Simulation summary

Zr4SiCdC2 in P-6m2
functional: GGA-PBEsol
volume of the unit cell: 134.7 Å³
number of formula units Z: 1
volume per atom: 16.83 Å³

Y4C2F in R3m
functional: HSE06 hybrid DFT
volume of the unit cell (hexagonal axes): 425.7 Å³
number of formula units Z: 3